NbMo (Pm-3m, no. 221), 1:1 superlattice by PBEsol => electronic mean free path ℓ at room temperature 15.95 nm
fluorite-type PtSn2 by PBEsol => electronic mean free path ℓ at room temperature 13.50 nm